DFT results

When Pd7GaAs2 in I4/mmm is calculated with r2SCAN, the 400–700 nm absorption cross section per volume of a sphere in water in the small-particle limit is 18 μm²/μm³ and the 700–1350 nm absorption cross section per volume of a sphere in water in the small-particle limit is 4.0 μm²/μm³. When La2Ag4Zn3Ga in No. 115 is calculated with r2SCAN, the 400–700 nm absorption cross section per volume of a sphere in water in the small-particle limit is 30 μm²/μm³ and the 700–1350 nm absorption cross section per volume of a sphere in water in the small-particle limit is 3.8 μm²/μm³. When Sr3Zn4Ge4 in No. 71 is calculated with r2SCAN, the 400–700 nm absorption cross section per volume of a sphere in water in the small-particle limit is 11 μm²/μm³ and the 700–1350 nm absorption cross section per volume of a sphere in water in the small-particle limit is 6.3 μm²/μm³. We ran r2SCAN on Ba4Mg3Ga in P4/mmm and found that its 400–700 nm absorption cross section per volume of a sphere in water in the small-particle limit is 30 μm²/μm³ and its 700–1350 nm absorption cross section per volume of a sphere in water in the small-particle limit is 9.4 μm²/μm³. We ran r2SCAN on B2 RhZn and found that its 400–700 nm absorption cross section per volume of a sphere in water in the small-particle limit is 20 μm²/μm³ and its 700–1350 nm absorption cross section per volume of a sphere in water in the small-particle limit is 7.0 μm²/μm³. We ran r2SCAN on Ca3AgGa2 in No. 123 and found that its 400–700 nm absorption cross section per volume of a sphere in water in the small-particle limit is 33 μm²/μm³ and its 700–1350 nm absorption cross section per volume of a sphere in water in the small-particle limit is 4.8 μm²/μm³. We ran r2SCAN on Y2FePdC in No. 123 and found that its 400–700 nm absorption cross section per volume of a sphere in water in the small-particle limit is 19 μm²/μm³ and its 700–1350 nm absorption cross section per volume of a sphere in water in the small-particle limit is 7.1 μm²/μm³. When Ti2N in R-3m is calculated with r2SCAN, the 400–700 nm absorption cross section per volume of a sphere in water in the small-particle limit is 15 μm²/μm³ and the 700–1350 nm absorption cross section per volume of a sphere in water in the small-particle limit is 5.7 μm²/μm³. We ran r2SCAN on Pd4Cu4Zn in No. 139 and found that its 400–700 nm absorption cross section per volume of a sphere in water in the small-particle limit is 21 μm²/μm³ and its 700–1350 nm absorption cross section per volume of a sphere in water in the small-particle limit is 5.0 μm²/μm³. When CeCrOS2 in C2/m is calculated with r2SCAN, the 400–700 nm absorption cross section per volume of a sphere in water in the small-particle limit is 6.6 μm²/μm³ and the 700–1350 nm absorption cross section per volume of a sphere in water in the small-particle limit is 1.3 μm²/μm³. We ran r2SCAN on MnFe3 in No. 223 and found that its 400–700 nm absorption cross section per volume of a sphere in water in the small-particle limit is 12 μm²/μm³ and its 700–1350 nm absorption cross section per volume of a sphere in water in the small-particle limit is 2.6 μm²/μm³. When ScMg2Pd2Zn in No. 26 is calculated with r2SCAN, the 400–700 nm absorption cross section per volume of a sphere in water in the small-particle limit is 22 μm²/μm³ and the 700–1350 nm absorption cross section per volume of a sphere in water in the small-particle limit is 4.3 μm²/μm³. We ran r2SCAN on Ti2PdAl in No. 123 and found that its 400–700 nm absorption cross section per volume of a sphere in water in the small-particle limit is 17 μm²/μm³ and its 700–1350 nm absorption cross section per volume of a sphere in water in the small-particle limit is 6.0 μm²/μm³. When Ba2Pd3PtAs4 in P-4m2 is calculated with r2SCAN, the 400–700 nm absorption cross section per volume of a sphere in water in the small-particle limit is 26 μm²/μm³ and the 700–1350 nm absorption cross section per volume of a sphere in water in the small-particle limit is 7.0 μm²/μm³. We ran r2SCAN on VNi3Ga2 in No. 123 and found that its 400–700 nm absorption cross section per volume of a sphere in water in the small-particle limit is 15 μm²/μm³ and its 700–1350 nm absorption cross section per volume of a sphere in water in the small-particle limit is 6.5 μm²/μm³. We ran r2SCAN on LaNiGe2 in No. 65 and found that its 400–700 nm absorption cross section per volume of a sphere in water in the small-particle limit is 18 μm²/μm³ and its 700–1350 nm absorption cross section per volume of a sphere in water in the small-particle limit is 5.5 μm²/μm³.